compound & space group & case & method & result \\
\hline
monoclinic Bi2Te2O5(TeO3)2 & - & V(O) center, 4e Wyckoff site, (x, y, z) = (0.06, 0.65, 0.34) & r²SCAN with HSE06 band edges & E_ZPL (hole capture, initial charge -2) 2.08 eV; Franck–Condon relaxation energy on hole trapping by the -2 charge state 1.04 eV; mean energy of the phonons coupled to hole capture by a centre of charge -2 37 meV; classical barrier ΔEb for non-radiative hole capture in the -2 charge state 0.26 eV; luminescence band maximum for radiative capture of a hole by the defect with charge -2 1.03 eV; 300 K emission peak width (FWHM) for capture of a VBM hole by the -2 charge state 0.59 eV \\
pyrochlore Lu2V2O7 & Fd-3m & - & r²SCAN+U & E 263 GPa \\
C1 Mo1 N1 Ti3 & Imm2 & - & SOGGA & DOS within ~0.2 eV of EF 0.487 states/eV per atom \\
Ca1 Mg3 O12 Si4 & C2 & - & DFT (r2SCAN) & modulus of rigidity 66.1 GPa; E 163 GPa; Poisson coefficient 0.24; density 3.20 g/cc; K 94.1 GPa; universal elastic anisotropy (AU) 0.98 \\
Hf2 K2 Mn1 Se6 & C2/m & - & r²SCAN+rVV10 & atomic volume 27.1 Å³ per atom \\
Al3 La2 Rh1 Si2 Y1 & Amm2 & - & DFT (r2SCAN) & average Bader volume of La 22.1 Å3; average Bader volume of Y 15.8 Å3; average Bader volume of Rh 30.8 Å3; average Bader volume of Al 13.9 Å3; average Bader volume of Si 29.4 Å3 \\
Cu1 In1 & P6/mmm & - & hybrid DFT (HSE06) & atomic volume 18.8 Å³ per atom \\
Cu1 S7 Si1 Y3 & P63 & mobile electrons & HSE06+SOC & maximum PF/τ at 300 K 6.5 ×10¹⁰ W/(m K² s); maximum PF/τ at 600 K 13 ×10¹⁰ W/(m K² s); maximum PF/τ at 900 K 18 ×10¹⁰ W/(m K² s) \\
As1 P1 Sr2 Zn1 & Cmc21 & - & HSE06+SOC & undoped electrical conductivity over relaxation time at 900 K 0.00060 ×10¹⁸ per Ω m s \\
LaRhPdAs2 & P4/nmm & - & DFT (r2SCAN) & volume-specific absorption cross-section σ_abs/V of a small sphere in H₂O (400–700 nm) 18 μm²/μm³; volume-specific absorption cross-section σ_abs/V of a small sphere in H₂O (700–1350 nm) 8.0 μm²/μm³ \\
Ag1 Au6 Li1 & Cmmm & - & PET-MAD-S 1.6 (machine-learned potential) & frequency of the lowest Γ-point optical mode (negative values denote imaginary frequencies) 49.60 cm^-1 \\
Pa3 Rh3 Sb4 & I-43d & C(Sb) center, under the most favorable growth conditions for the defect & r²SCAN with HSE06 band edges & charge-state -1 formation energy (EF at the VB maximum) 4.04 eV \\
As1 In1 Te1 Zn1 & R3m & N(Te) center, under the most favorable growth conditions for the defect & r²SCAN+rVV10 with HSE06 band edges & charge-state 0 formation energy (EF at the VB maximum) 2.53 eV; charge-state -1 formation energy (EF at the VB maximum) 2.57 eV \\
Rh4 Ru3 & I4/mmm & - & DFT (r2SCAN) & total magnetic moment per atom 0.00 μB per atom \\
CsMnTe2 & C2/m & - & r²SCAN+SOC & magneto-crystalline anisotropy energy density K_MCA 0.71 MJ/m³; magnetic anisotropy ΔE 0.61 meV per magnetic atom \\
Ag5 Au1 Te6 & C2/m & - & r²SCAN+rVV10 & unscreened Drude plasma frequency ħω_p 5.21 eV; minimum Drude plasma frequency over polarization directions 4.13 eV; first (lowest) plasmon energy 2.45 eV; optical transparency window width ΔE above the plasmon 0.00 eV; localized surface plasmon resonance quality factor −ε1/ε2 at 633 nm 2.5; total solar absorptance of an opaque surface 29 % \\